DFT results

- bct In(001) grown on CsCl-type TiTc(100), fit 2: r2SCAN+rVV10 work of separation 3.55 J/m², shortest distance across 2.81 Å, contact potential -0.218 eV
- trigonal AlPO$_{4}$(0001) grown on layered hexagonal MgMoN$_{2}$(0001): r2SCAN+rVV10 work of separation 3.47 J/m², shortest distance across 1.87 Å, interface dipole 2.00 eV
- monoclinic Ni$_{3}$Sn$_{4}$(100) grown on tetragonal MoO$_{2}$(100): r2SCAN+rVV10 work of separation 1.18 J/m², shortest distance across 1.83 Å, contact potential -1.97 eV
- Fm-3m Co2FeSi(110) on F-43m AlP(110): r2SCAN+rVV10 (remark: this method failed a lab check: work of separation) work of separation 2.29 J/m²
- SnSe(100) (Pnma) grown on rhombohedral La$_{4}$Ti$_{3}$O$_{12}$(0001): r2SCAN+rVV10 work of separation 0.603 J/m², shortest distance across 2.28 Å, interface dipole 1.04 eV
- Rh(001)–paratellurite-type TeO$_{2}$(100) interface: r2SCAN+rVV10 (remark: this method failed its lab check) work of separation 1.17 J/m², work of adhesion (at most twice the metal's surface energy) 1.17 J/m², contact angle 128 degrees
- cubic YMg(111) grown on rhombohedral Ti$_{5}$Al$_{2}$C$_{3}$(0001): r2SCAN+rVV10 work of separation 2.90 J/m², shortest distance across 2.88 Å, contact potential -1.64 eV
- L12 ScRh$_{3}$(111) grown on fcc Cu(111), fit 3: r2SCAN+rVV10 work of separation 3.48 J/m², shortest distance across 2.45 Å, contact potential -0.588 eV